TiMoSb (I4mm) / MACE-MPA-0 (machine-learned potential) / unit cell volume: 104.8 Å³ / number of formula units Z: 2
ZnLuAlSeTe3 (P1) / PBEsol / conventional cell volume (Z = 1): 218.3 Å³
orthorhombic FeGeSi (No. 64) / r2SCAN / unit cell volume (48 atoms): 634.6 Å³
CoTi4Te4 (I4/m) / PBEsol / cell volume V (Z = 2): 363.8 Å³
inverse perovskite Sc₃InN / PET-OMat-S (machine-learned potential) / volume of the unit cell (5 atoms): 89.47 Å³
NaCu4P3 (R-3m) / r2SCAN+D3(BJ)-ATM / cell volume V (hexagonal axes, Z = 3): 375.4 Å³
tetragonal Ag₂InAlSe₄ (No. 82) / HSE06+D3 / unit cell volume: 404.0 Å³ / number of formula units Z: 2
cubic PtSi (No. 225) / SevenNet-l3i5 (machine-learned potential) / unit cell volume: 131.3 Å³ / number of formula units Z: 4